Computed values

Task: estimate the SCAN result for cubic Al4As3P (P-43m).
Answer: volume of the unit cell 177.5 Å³ and number of formula units Z 1

Task: estimate the vdW-DF-cx result for cubic KBaP (F-43m).
Answer: cell volume 431.8 Å³, number of atoms in the cell 12 and volume per atom 35.99 Å³

Task: estimate the DFT-PBE result for KAgIn2Te4 (I-4).
Answer: unit cell volume (Z = 2) 637.7 Å³

Task: estimate the r2SCAN+rVV10 result for tetragonal B2AsP (I-42d).
Answer: cell volume 200.8 Å³ and number of atoms in the cell 16

Q: What does DFT-r2SCAN give for orthorhombic HfTi3C4 (Cmce)?
A: The unit cell volume is 364.8 Å³ and the number of formula units Z is 4.

Q: What does PET-OMat-S (machine-learned potential) give for monoclinic ordered In0.5Ga0.5As0.25P0.75 (Pm)?
A: The unit cell volume (8 atoms) is 194.1 Å³.

Task: estimate the DFT-PBE result for tetragonal Dy3V2B2C3 (I4/mmm).
Answer: cell volume V (Z = 2) 279.8 Å³ and volume per atom 13.99 Å³

Task: estimate the r2SCAN+rVV10 result for orthorhombic Pr2Cd3Sb4 (Pnma).
Answer: cell volume 1109 Å³ and number of formula units Z 4

Q: What does DFT-r2SCAN give for hexagonal LaYMg6 (P-6m2)?
A: The volume of the unit cell (Z = 1) is 209.9 Å³.

Task: estimate the PBE+D3(BJ) result for tetragonal Ba2AuAlCl8 (P4mm).
Answer: volume of the unit cell 322.2 Å³, number of formula units Z 1 and volume per atom 26.85 Å³

Task: estimate the r2SCAN+D4 result for LaSb3O9 (Cmcm).
Answer: unit cell volume (52 atoms) 683.8 Å³

Task: estimate the DFT-HSE06 result for trigonal ordered K1.5Na0.5PO3F (P-3m1).
Answer: unit cell volume 215.5 Å³ and number of atoms in the cell 14

Task: estimate the B3LYP result for monoclinic Na2ZrS3 (C2/m).
Answer: volume of the conventional unit cell 523.9 Å³ and number of atoms in the cell 24

Task: estimate the r2SCAN+U+rVV10 result for orthorhombic tungsten(IV) fluoride (Fmmm).
Answer: cell volume (Z = 4) 250.4 Å³

Task: estimate the DFT-r2SCAN result for orthorhombic KAu3Sn3 (Pmmn).
Answer: unit cell volume (Z = 2) 340.6 Å³

Task: estimate the DFT (LDA) result for trigonal CaZn2N2 (P-3m1).
Answer: unit cell volume 58.53 Å³ and number of formula units Z 1